LiPtH (P4/mmm) was studied in BEEF-vdW, where its enthalpy of formation equals -0.33 eV per atom.
Within r2SCAN, SrRhIn2Al2 (Pmma) is found to have an enthalpy of formation of -0.63 eV per atom.
HgCdSb2 (P2_12_12_1) was studied in r2SCAN+rVV10, where its enthalpy of formation equals -0.02 eV per atom.
Cu2InAlTe4 (I-42m) was studied in r2SCAN+D3(BJ)-ATM, where its enthalpy of formation equals -0.37 eV per atom.
Within HSE06, LiMgH3 (Pnma) is found to have an enthalpy of formation of -0.29 eV per atom.
LiAc3Ru2O9 (P-3m1) was studied in r2SCAN, where its enthalpy of formation equals -2.60 eV per atom.
Within r2SCAN, Y2TiPt3Ga4 (P-4m2) is found to have an enthalpy of formation of -0.94 eV per atom.
Nb6W5Mn (Immm) was studied in r2SCAN, where its enthalpy of formation equals 0.00 eV per atom.
Sc3Se2S2 (C2/m) was studied in r2SCAN+rVV10, where its enthalpy of formation equals -2.12 eV per atom.
Within r2SCAN, La6Rh3Te (P2_1/m) is found to have an enthalpy of formation of -0.89 eV per atom.
Within PET-MAD-S 1.6 (machine-learned potential), PbSn4Te5 (C2/m) is found to have an enthalpy of formation of -0.33 eV per atom.